First-principles data

Q: What does DFT-r2SCAN give for monoclinic La2CrVS6 (lanthanum chromium vanadium sulfide) (space group P21/c)?
A: The hole eff. mass (2° from c) is 1.5 m_e, the b-axis hole effective mass is 2.8 m_e and the hole eff. mass (2° from bc-plane normal) is 4.4 m_e.

Task: estimate the r²SCAN+rVV10 result for monoclinic Rb2OsBr4Cl2 (space group C2/m).
Answer: b-axis hole effective mass 1.4 m_e and hole effective mass mh* at 23° to the [101] axis 29 m_e

Task: estimate the r²SCAN+rVV10 result for C6H9KO8 (space group P21).
Answer: hole effective mass mh* at 2° to the [101] axis 6.0 m_e, b-axis hole effective mass 8.7 m_e and hole effective mass mh* at 29° to the [10−1] axis 24 m_e

Q: What does r²SCAN+rVV10 give for monoclinic Pb2HgS2I2 (space group C2/m)?
A: The b-axis hole effective mass is 1.4 m_e, the mh at 8° to the (001) plane normal is 2.3 m_e and the effective hole mass along a direction 8° from the a axis is 6.2 m_e.

Q: What does r²SCAN+rVV10 give for monoclinic C17H21BrO (space group P21)?
A: The a-axis hole mass mh,a is 1.5 m_e.

Task: estimate the r²SCAN+rVV10 result for monoclinic BiCdO2At (space group P21/m).
Answer: b-axis hole effective mass 0.46 m_e, hole effective mass along [001] 2.0 m_e and mh* (⊥ bc plane) 42 m_e

Task: estimate the r²SCAN+rVV10 result for CsBePuS3 (space group P21/m).
Answer: b-axis hole effective mass 2.0 m_e

Task: estimate the r²SCAN+rVV10 result for monoclinic Rb2Hg2Te2Se (space group C2/m).
Answer: b-axis hole effective mass 0.30 m_e, effective hole mass along a direction 7° from the a axis 2.7 m_e and mh at 7° to the (001) plane normal 5.7 m_e